Calculated properties

optB86b-vdW predicts that K$_2$FeGe$_3$Se$_8$ (space group #4) has a conventional cell volume of 1573 Å³ and a number of atoms in the cell of 56.

MS-PBEl gives Ta$_2$CrZn (space group #123) a unit-cell volume (4 atoms) of 60.59 Å³.

r2SCAN meta-GGA gives HfZrMoCo (space group #99) a cell volume V (4 atoms) of 69.13 Å³ and a volume per atom of 17.28 Å³.

r2SCAN+D4 gives Ag$_3$SO$_4$F (space group #215) a cell volume V (Z = 1) of 122.9 Å³ and a volume per atom of 13.65 Å³.

r2SCAN meta-GGA gives AcHS (space group #194) a volume of the conventional unit cell (6 atoms) of 122.0 Å³.

r2SCAN meta-GGA gives GaAl5Sb6 (space group Pmm2) a volume of the unit cell (Z = 1) of 353.4 Å³.

LAK gives hexagonal diamond elemental silicon a volume of the conventional unit cell (4 atoms) of 81.51 Å³.

r2SCAN meta-GGA predicts that L10-ordered MnGa has a cell volume V (Z = 1) of 28.24 Å³.

PET-OMat-S (machine-learned potential) gives B$_5$P$_3$NSb (space group #160) a volume of the conventional unit cell (hexagonal axes) of 357.4 Å³ and a number of atoms in the cell of 30.

SevenNet-0 (machine-learned potential) predicts that AlZn (space group Pmma) has a volume of the unit cell of 64.01 Å³, a number of formula units Z of 2 and a volume per atom of 16.00 Å³.

DFT (PBEsol) gives disodium diselenide (space group #194) a unit-cell volume (8 atoms) of 198.1 Å³ and a volume per atom of 24.76 Å³.

DFT (PBE) gives Ca$_4$Mn$_5$Ge$_6$ (space group #36) a unit cell volume of 1251 Å³ and a number of atoms in the cell of 60.

r2SCAN meta-GGA predicts that Ba$_2$NpAmO$_6$ (space group #225) has a volume of the unit cell (Z = 4) of 689.2 Å³ and a volume per atom of 17.23 Å³.

r2SCAN meta-GGA gives GeVO$_4$ (space group #65) a unit cell volume (12 atoms) of 114.5 Å³.

r2SCAN meta-GGA predicts that Sr$_3$Al$_2$SnGe (space group #44) has a unit-cell volume of 422.1 Å³ and a number of formula units Z of 2.

r2SCAN meta-GGA gives Sc$_3$IrO$_6$ (space group #148) a unit cell volume (hexagonal axes) of 703.2 Å³ and a number of formula units Z of 6.

r2SCAN+D4 gives Ba$_4$P$_2$IBr (space group #10) a cell volume V of 311.2 Å³ and a number of formula units Z of 1.

HSE06 hybrid DFT predicts that Ta3VW2C3 (space group P3m1) has a volume of the unit cell of 114.7 Å³ and a number of formula units Z of 1.

r2SCAN+D3(BJ)+SOC gives Ta$_5$Ti$_3$ (space group #229) a cell volume V of 276.3 Å³ and a number of formula units Z of 2.

HSE06 hybrid DFT gives ZrNbMo2Ge2 (space group P4mm) a cell volume V (Z = 1) of 100.4 Å³.

DFT (PBE) predicts that Pb3S2Se (space group I4/mmm) has a unit-cell volume (12 atoms) of 336.6 Å³ and a volume per atom of 28.05 Å³.

DFT (PBEsol) gives Sr3SnGe2F18 (space group R32) a unit cell volume (hexagonal axes, Z = 3) of 1136 Å³.

PET-MAD-S 1.6 (machine-learned potential) predicts that Al$_2$SiS (space group #122) has a cell volume V (16 atoms) of 345.3 Å³.

DFT (PBEsol) predicts that Cu$_9$Co$_8$Se$_{16}$ (space group #121) has a volume of the conventional unit cell of 1228 Å³ and a number of formula units Z of 2.